Calculated properties

ScZrCuZn (P4mm) | DFT-r2SCAN | unit cell volume (Z = 1) 71.22 Å³ | volume per atom 17.80 Å³
Ho2Ni3Ga5 (Cmc21) | DFT-r2SCAN | cell volume V 638.8 Å³ | number of atoms in the cell 40